First-principles data

ZnPtPd$_3$ (C2/c, #15); DFT (r2SCAN); unit cell volume: 293.6 Å³; number of atoms in the cell: 20
Pb2InNbO6 (P4/mmm); DFT-PBEsol; unit cell volume (10 atoms): 136.7 Å³
MgKBN$_2$ (I$\bar{4}$m2, #119); DFT-PBEsol; unit cell volume (Z = 2): 182.6 Å³
Bi$_2$Mg$_4$O (I4/mmm, #139); MACE-MPA-0 (machine-learned potential); unit cell volume (Z = 2): 284.2 Å³
CdZnS2 (P-4m2); DFT-PBEsol; unit cell volume: 87.48 Å³; number of formula units Z: 1
ZnCu$_2$GeTeS$_3$ (Cm, #8); SevenNet-0 (machine-learned potential); unit cell volume: 337.7 Å³; number of atoms in the cell: 16
Ga$_3$B$_4$Sb$_7$ (R3m, #160); PET-OMat-S (machine-learned potential); unit cell volume (hexagonal axes, Z = 3): 963.4 Å³
Ru$_4$MnTa$_3$C$_2$ (P4/mbm, #127); DFT-PBE; unit cell volume: 257.8 Å³; number of formula units Z: 2
TiVO4 (Pmn21); HISS; unit cell volume (12 atoms): 130.4 Å³; volume per atom: 10.87 Å³
Ni$_2$PdSi$_4$ (R$\bar{3}$m, #166); GFN1-xTB (tight binding); unit cell volume (hexagonal axes): 322.3 Å³; number of formula units Z: 3; volume per atom: 15.35 Å³
SnPdNiAg (P3m1, #156); revPBE; unit cell volume: 71.78 Å³; number of atoms in the cell: 4
wurtzite aluminum arsenide (P6$_3$mc, #186); r2SCAN+rVV10; unit cell volume (4 atoms): 90.91 Å³
In$_2$GeBr$_2$I$_2$ (C2/m, #12); DFT (r2SCAN) (remark: doubtful: it relaxed to a cell whose proportions differ from the given one's by over 8%); unit cell volume (14 atoms): 491.7 Å³
Ba3PSb (Pmmn); DFT-PBEsol; unit cell volume: 382.4 Å³; number of atoms in the cell: 10; volume per atom: 38.24 Å³
nickel disilicide (Fm$\bar{3}$m, #225); GFN1-xTB (tight binding); unit cell volume (12 atoms): 179.5 Å³
Ca3BN3 (P4/mmm); DFT (r2SCAN); unit cell volume: 102.0 Å³; number of atoms in the cell: 7
Al$_2$PtTi$_3$Hf$_3$ (Amm2, #38); MACE-MPA-0 (machine-learned potential); unit cell volume: 334.9 Å³; number of atoms in the cell: 18
mercury telluride (P6$_3$/mmc, #194); LAK; unit cell volume (4 atoms): 126.4 Å³; volume per atom: 31.61 Å³
Na2PmAcSe4 (P2/m); r2SCAN+rVV10; unit cell volume: 226.1 Å³; number of formula units Z: 1
SnY$_4$La$_4$Ge$_3$C$_2$ (Amm2, #38); DFT-PBEsol; unit cell volume (28 atoms): 719.0 Å³; volume per atom: 25.68 Å³
wurtzite cadmium telluride; DFT (r2SCAN); unit cell volume (Z = 2): 141.2 Å³
Sc8Se6TeS5 (P2/m); r2SCAN+D3(BJ); unit cell volume: 468.3 Å³; number of formula units Z: 1; volume per atom: 23.42 Å³
AuAl (P21/m); HISS; unit cell volume: 135.4 Å³; number of formula units Z: 4; volume per atom: 16.92 Å³
Hg$_2$Pb$_3$S$_5$ (C2/m, #12); hybrid DFT (HSE06); unit cell volume (Z = 2): 503.5 Å³
Na$_3$SeO$_4$F (I4/mcm, #140); SevenNet-0 (machine-learned potential); unit cell volume: 499.4 Å³; number of formula units Z: 4
tantalum phosphide (P$\bar{6}$m2, #187); DFT-PBEsol; unit cell volume (Z = 1): 30.99 Å³; volume per atom: 15.50 Å³
ordered Hf$_{0.5}$Ti$_{1.5}$N (Pmn2$_1$, #31); PET-OMAD-S (machine-learned potential); unit cell volume (12 atoms): 153.4 Å³
Sn$_2$Ga$_2$Mg$_4$CaSr (Amm2, #38); PET-MAD-S 1.6 (machine-learned potential); unit cell volume: 506.2 Å³; number of atoms in the cell: 20
HfTiSSe3 (Pm); r2SCAN+rVV10; unit cell volume: 138.0 Å³; number of formula units Z: 1; volume per atom: 22.99 Å³
InBAlN3 (P21); MACE-MPA-0 (machine-learned potential); unit cell volume: 121.4 Å³; number of formula units Z: 2
Cr$_2$Se$_2$S (P$\bar{1}$, #2); r2SCAN+rVV10; unit cell volume (10 atoms): 187.7 Å³
CrB-type NbB (Cmcm); PET-OMat-S (machine-learned potential); unit cell volume (Z = 4): 92.62 Å³; volume per atom: 11.58 Å³